Within HSE06, W4VRu [P4/mmm] (remark: doubtful: it includes the strain energy of another functional's geometry) is found to have a formation energy of 0.04 eV atom⁻¹.
Experimentally, unstrained BaCrO4 (Pnma) has a band gap of 2.6 eV. Within HSE06, BaCrO4 [I41/a, No. 88] (-1.5% strain along the [100] axis, no transverse cell relaxation) is found to have a computed band gap Eg of 3.89 eV.
LaScCu2O2Te2 [P4mm, No. 99] was studied in PBEsol, where its effective mass of electrons equals 0.89 mₑ.
RbNa7(C2O4)4 [P1, No. 1] was studied in r²SCAN+rVV10, where its atomic volume equals 12.0 Å^3/atom.
Ba2PN3 [Cmce, No. 64] was studied in r2SCAN, where its electron effective mass me* along the c direction equals 0.52 mₑ, its effective electron mass in the a direction equals 0.93 mₑ and its electron effective mass along the b axis equals 5.2 mₑ.
Within r2SCAN, Ga27As26N [P1, No. 1] is found to have a computed band gap Eg of 0.67 eV.
Within HSE06, Li2SrNpBr8 [P-1, No. 2] is found to have a computed band gap Eg of 2.86 eV.
Sb4Se2S3 [C2/c, No. 15] was studied in r²SCAN+D3(BJ), where its absorption edge at α = 10 μm⁻¹ equals 1.592 eV, its reflectance R at λ = 589 nm equals 38.18 %, its refractive index n (λ = 589 nm) equals 3.856, its refractive index n (λ = 193 nm) equals 1.408 and its extinction coefficient k at 193 nm equals 1.820.
AuInGa3 [P21/m, No. 11] was studied in r2SCAN, where its DOS at EF with SOC equals 0.35 per eV per atom.
Within r2SCAN, Fe6Ga2Al [C2/m, No. 12] is found to have a (ρλ)_max (worst transport axis) of 19.0 ×10⁻¹⁶ Ω m² and a degree of spin polarization of the current of 75 %.
Within r²SCAN+rVV10, Ca6N2Te3 [R-3c, No. 167] is found to have an aa component of the lattice thermal conductivity tensor at 300 K (BTE with r2SCAN force constants) of 2.21 W m-1 K-1, a component of the lattice thermal conductivity tensor along b at 300 K (DFT-r2SCAN, BTE) of 2.21 W m-1 K-1, a lattice thermal conductivity along the c axis at 300 K (BTE, r2SCAN) of 3.38 W m-1 K-1, a thermal-conductivity-weighted median phonon mean free path at 300 K from r2SCAN BTE calculations of 34.2 nm, a directionally averaged lattice thermal conductivity κl at 300 K for a monoisotopic composition (Peierls–Boltzmann equation, r2SCAN) of 2.63 W m-1 K-1 and a Γ_4ph/Γ_total of heat-carrying phonons at 300 K (r2SCAN, BTE) of 5.5 %.
Within r²SCAN+rVV10, Na2In2Te3Se [C2, No. 5] is found to have an energy above the hull (EAH) of 29 meV per atom, an atomization energy per atom of 2.99 eV atom⁻¹, a calculated density of 4.38 g/cm^3 and a SOC-corrected formation energy of -0.767 eV atom⁻¹.
SrLa2PtO5 [P4/mbm] was studied in r2SCAN, where its atomic volume equals 15.3 Å^3/atom.
Cu7Zn3 [C2/m, No. 12] was studied in r2SCAN, where its average Cu Bader charge equals -0.09 e and its average Zn Bader charge equals 0.21 e.
Within r2SCAN, Zr3Rh2PdZnIn2 [Amm2, No. 38] is found to have a K0 of 138 GPa.
HfZr2Ru3 [P-3m1, No. 164] was studied in r2SCAN, where its nearest-neighbour bond length d(Zr–Ru) equals 2.80 Å and its nearest-neighbour bond length d(Hf–Ru) equals 2.81 Å.
Within r²SCAN+rVV10, the BaAgP (11-24) surface [P63/mmc, No. 194] is found to have a surface energy γ of 0.86 J/m².
Within r2SCAN, Rh2WGa [P4/mmm, No. 123] is found to have a reflectance (λ = 450 nm) of 56 %, a reflectance (λ = 550 nm) of 58 %, a reflectance (λ = 633 nm) of 59 % and a reflectance (λ = 650 nm) of 59 %.
CeP2Se6 [P42/m, No. 84] was studied in r²SCAN+rVV10, where its nearest-neighbour bond length d(P–Se) equals 2.17 Å and its nearest-neighbour bond length d(Ce–Se) equals 2.90 Å.
Within r²SCAN+rVV10, GaAs (100) covered by In4Se3 (010) is found to have a work of separation (WoS) of 0.839 J/m², a minimum atom–atom distance between film and substrate of 2.43 Å and an interface dipole Δ of -0.319 eV.
Within r2SCAN, HfAgSn2 [P4/mmm, No. 123] is found to have an in-plane ρ0 × λ (⊥ c) of 11.73 10⁻¹⁶ Ω m² and a ρλ along the c-axis of 13.35 10⁻¹⁶ Ω m².
Within MEAM (force field), Fe4CoNi3 [Fmm2, No. 42] (remark: not the ground state) is found to have an atomic volume of 11.5 Å^3/atom.
MgC2S2O6F6 [R-3, No. 148] was studied in r²SCAN and r²SCAN+rVV10, where its highest infrared-active longitudinal optical mode frequency equals 1330 cm⁻¹.
K2LiScCl6 [P21/c, No. 14] was studied in r²SCAN+rVV10 shifted to the HSE06 gap, where its photon energy at which the direct absorption coefficient reaches 1 μm⁻¹ equals 5.64 eV, its computed absorption onset relative to the band gap equals 0.09 eV, its photon energy at which the direct absorption coefficient reaches 10 μm⁻¹ equals 5.77 eV, its linear absorption coefficient (direct transitions, 589 nm) equals 0.00 per μm and its photovoltaic efficiency limit of a 0.5 μm film from direct optical transitions equals 0.0 %.